Q: What does PET-MAD-S 1.6 (machine-learned potential) give for hexagonal ZnRuLa (space group P-62m)?
A: The unit cell volume (Z = 3) is 179.5 Å³ and the volume per atom is 19.94 Å³.

Task: estimate the PBE result for TaHfN2 (space group P4/mmm).
Answer: unit cell volume (Z = 1) 44.15 Å³ and volume per atom 11.04 Å³

Task: estimate the r2SCAN result for hexagonal NiRu₂Mo₃ (space group P-6m2).
Answer: unit cell volume (Z = 1) 84.58 Å³

Q: What does HSE06+D3 give for monoclinic AsS (space group C2/c)?
A: The unit cell volume (Z = 16) is 863.0 Å³.

Q: What does PBE give for orthorhombic Zr₂TiSiO₈ (space group Cmm2)?
A: The unit cell volume is 267.4 Å³ and the number of atoms in the cell is 24.

Task: estimate the r2SCAN result for monoclinic Al₂In₂ZnHg₃Cs₄Te₁₂ (space group C2/c).
Answer: unit cell volume 3803 Å³ and number of formula units Z 4

Q: What does PET-MAD-S 1.6+D3(BJ) (machine-learned potential) give for monoclinic GaIn₅As₂Sb₄ (space group C2)?
A: The unit cell volume is 744.9 Å³ and the number of formula units Z is 2.

Task: estimate the r2SCAN+rVV10 result for trigonal Zr₃Ni₅Te₆ (space group P31m).
Answer: unit cell volume 321.9 Å³ and number of formula units Z 1

Task: estimate the LDA result for orthorhombic NiSi (space group Immm).
Answer: unit cell volume (8 atoms) 95.15 Å³ and volume per atom 11.89 Å³

Q: What does PBE give for tetragonal SnPt₈Gd (space group P4/m)?
A: The unit cell volume (Z = 1) is 171.2 Å³.

Q: What does r2SCAN+rVV10 give for monoclinic AuSbSe (space group Pc)?
A: The unit cell volume is 156.0 Å³ and the number of formula units Z is 2.

Q: What does MACE-MPA-0 (machine-learned potential) give for GaAlO3 (space group R3c)?
A: The unit cell volume (hexagonal axes, Z = 6) is 279.4 Å³ and the volume per atom is 9.312 Å³.

Q: What does r2SCAN+rVV10 give for SiAs2S5 (space group C2)?
A: The unit cell volume (Z = 2) is 457.9 Å³ and the volume per atom is 28.62 Å³.

Q: What does MACE-MPA-0 (machine-learned potential) give for orthorhombic Zn₂Cu₄SiGeSe₄Te₄ (space group Amm2)?
A: The unit cell volume is 800.8 Å³, the number of formula units Z is 2 and the volume per atom is 25.03 Å³.

Q: What does TPSSh give for cubic BiIrTi (space group F-43m)?
A: The unit cell volume (12 atoms) is 244.8 Å³.

Task: estimate the r2SCAN+U result for Mg2VO3 (space group P-3m1).
Answer: unit cell volume 57.24 Å³, number of formula units Z 1 and volume per atom 9.540 Å³

Q: What does HSE06 give for monoclinic GeSi₁₁As (space group Cm)?
A: The unit cell volume (Z = 12) is 3220 Å³ and the volume per atom is 20.64 Å³.

Q: What does PBE give for monoclinic Ti₅Hf₃Si₈ (space group Pm)?
A: The unit cell volume is 253.0 Å³, the number of formula units Z is 1 and the volume per atom is 15.81 Å³.

Task: estimate the r2SCAN result for orthorhombic CuNiFe (space group Imm2).
Answer: unit cell volume 67.62 Å³ and number of atoms in the cell 6

Task: estimate the HISS result for cubic RhMnTiSi (space group F-43m).
Answer: unit cell volume (Z = 4) 198.0 Å³

Q: What does PBE+U give for MgFe2F8 (space group I422)?
A: The unit cell volume is 258.3 Å³ and the number of formula units Z is 2.

Task: estimate the PBEsol result for rhombohedral NaN₃.
Answer: unit cell volume (hexagonal axes, 12 atoms) 174.8 Å³

Task: estimate the r2SCAN result for rhombohedral KLi₃N₄O₁₂ (space group R32).
Answer: unit cell volume (hexagonal axes, 60 atoms) 663.6 Å³

Task: estimate the HSE06+D3 result for MgTe (space group F-43m).
Answer: unit cell volume 256.7 Å³, number of formula units Z 4 and volume per atom 32.09 Å³